Formula  Symmetry  Method  Remark  Result
Pd5 Tl1  Pmm2  r2SCAN  -  total spin moment per formula unit 0.00 μB
Dy2Fe14Al3  R3m  r2SCAN  4f moments left out  total magnetic moment 34.38 μB/formula unit
WCoNi2Ge2  P4mm  optPBE-vdW  another spin order may be lower  net magnetic moment 0.92 μB per formula unit
gadolinium titanate  Fd3̄m  r2SCAN+U  -  magnetic moment 0.00 μB/formula unit
Ca4 Pd1 Sn1  C2/c  r2SCAN  -  net magnetic moment 0.27 μB per formula unit
Al1 Fe1 Ir1 Nb1  F4̄3m  PBEsol  other calculations of this phase find no net moment  net magnetic moment 0.93 μB per formula unit
In1 Mo1 N2  P6₃/mmc  r2SCAN  -  magnetic moment 0.00 μB/formula unit
Ni3SeO5  R3  HSE06  doubtful: the run may have ended in a false, metastable or unconverged electronic or spin state; another spin order may be lower  magnetic moment 2.00 μB per formula unit
cobalt monoboride  Pm3̄m  PBE  -  magnetic moment 0.00 μB/formula unit
Cr4 Ir3 Ru1  I4/mmm  r2SCAN  -  magnetic moment 0.00 μB/formula unit
Pd2Ag4Au3  C2/m  r2SCAN+rVV10  -  net moment per formula unit 0.00 μB
TaCu2  P63/mmc  r2SCAN  -  total spin moment 1.08 μB/formula unit
S1 Sc2 Te1  R3m  r2SCAN  -  total magnetic moment 0.00 μB per formula unit
In1 Sc1 Se3  Cmc2₁  r2SCAN+rVV10  -  net moment 0.00 μB/formula unit
La3 N2 Te3 Y1  Cm  r2SCANh  -  net magnetic moment 0.00 μB per formula unit
Mg1 Te4 Zn3  I4̄2m  r2SCAN+rVV10  -  net magnetic moment 0.00 μB per formula unit
Ag2HgGeTe3S  Cm  r2SCAN+rVV10  -  magnetic moment 0.00 μB per formula unit
Cs1 Fe1 H4 Rb1  I4̄m2  r2SCAN+rVV10  another spin order may be lower  net moment m per formula unit 2.02 μ_B
Cs2 Pb7 Pd6 Tl3  Pm  r2SCAN+rVV10  -  magnetic moment per formula unit 0.00 μB
Au2 Bi1 Er5  I4/mcm  r2SCAN+rVV10  4f moments left out  total magnetic moment 0.00 μB per formula unit
Fe1 Mn1 Ni5 Pt1  Imma  PBEsol  another spin order may be lower  magnetic moment 9.60 μB/formula unit
orthorhombic chrome carbide  -  rVV10  -  total spin moment per formula unit 0.00 μB
Cu1 O2 Pd1  Pmna  r2SCAN  -  net moment m per formula unit 0.00 μ_B
Ca2 Pt1  Fm3̄m  PBE  -  magnetic moment 0.00 μB/formula unit